Formula	Space group	Functional	Result
MoFeP	No. 62	PBEsol	unit cell volume (Z = 4) 141.5 Å³; volume per atom 11.79 Å³
CsCdP	No. 129	r2SCAN	unit-cell volume 180.5 Å³; number of atoms in the cell 6
ordered Mg0.5Zn0.5SiP2	No. 82	r2SCAN	conventional cell volume (16 atoms) 318.4 Å³; volume per atom 19.90 Å³
half-Heusler NbCoSb	No. 216	r2SCAN	conventional cell volume (12 atoms) 210.4 Å³
ordered In0.5Ga0.5As0.5P0.25Sb0.25	No. 35	r2SCAN	unit cell volume (16 atoms) 421.8 Å³
TiMo	No. 65	PET-OMAD-S (machine-learned potential)	volume of the conventional unit cell (4 atoms) 61.48 Å³
Co3P	No. 63	r2SCAN	volume of the conventional unit cell (Z = 4) 167.0 Å³; volume per atom 10.44 Å³
InAlO3	No. 161	HSE06	volume of the unit cell (hexagonal axes, 30 atoms) 304.2 Å³
CuAl5Te8	No. 111	r2SCAN+rVV10	conventional cell volume 421.4 Å³; number of formula units Z 1
TiCu2	No. 191	r2SCAN	volume of the conventional unit cell (6 atoms) 91.98 Å³; volume per atom 15.33 Å³
Li2VCrO4	No. 12	PET-OMat-S (machine-learned potential)	cell volume (Z = 2) 149.4 Å³
CaMgSi	No. 62	vdW-DF2	conventional cell volume 281.6 Å³; number of formula units Z 4
A15 Ta3Au	No. 223	PET-OMat-S (machine-learned potential)	unit-cell volume (Z = 2) 143.4 Å³
ordered Mg0.5Zn0.25Hg0.25Se	No. 8	MACE-MPA-0 (machine-learned potential)	unit cell volume 435.0 Å³; number of atoms in the cell 16
CdHfO3	No. 161	PBE	unit cell volume (hexagonal axes, Z = 6) 393.7 Å³
Ni6PGaSn	No. 174	PET-OMat-S (machine-learned potential)	unit cell volume (9 atoms) 112.8 Å³
wurtzite CdSe	No. 186	PET-OMat-S+D3(BJ) (machine-learned potential)	volume of the conventional unit cell (4 atoms) 114.9 Å³; volume per atom 28.73 Å³
ScZrRuIr	No. 216	PBEsol	unit-cell volume (16 atoms) 265.4 Å³
ordered Cu2Hg0.5Zn0.5SiS4	No. 111	r2SCAN	cell volume (16 atoms) 297.0 Å³
CaPd2CuAs	No. 129	r2SCAN+rVV10	cell volume (10 atoms) 175.7 Å³; volume per atom 17.57 Å³
CoFe4AlO8	No. 12	r2SCAN+U	unit-cell volume (28 atoms) 292.6 Å³
Zr2Mo2C3	No. 166	r2SCAN	conventional cell volume (hexagonal axes) 267.5 Å³; number of atoms in the cell 21; volume per atom 12.74 Å³
RuPb2	No. 123	PET-OMAD-S (machine-learned potential)	volume of the conventional unit cell 70.77 Å³; number of formula units Z 1
Mn3Fe9CoNi2	No. 8	MEAM (force field)	volume of the unit cell 352.3 Å³; number of atoms in the cell 30
C14H13Cl2NO3	No. 2	r2SCAN+rVV10	unit cell volume 676.5 Å³; number of formula units Z 2
ordered Ge0.5Si0.5O2	No. 4	PBEsol	conventional cell volume 177.2 Å³; number of atoms in the cell 12
CaLaAg2	No. 225	HSE06	volume of the conventional unit cell (Z = 4) 434.1 Å³
AgAuGa2Se4	No. 5	PET-MAD-S 1.6 (machine-learned potential)	unit cell volume (16 atoms) 395.5 Å³
Zr2AgAuZn2	No. 38	HISS	unit cell volume 214.2 Å³; number of atoms in the cell 12
BaZn2O3	No. 71	r2SCANh	conventional cell volume 158.3 Å³; number of atoms in the cell 12
Ga3Te4	No. 227	PBEsol	cell volume V 1576 Å³; number of formula units Z 8
Ta3Ir2Co6Al	No. 8	r2SCAN	unit-cell volume (24 atoms) 314.5 Å³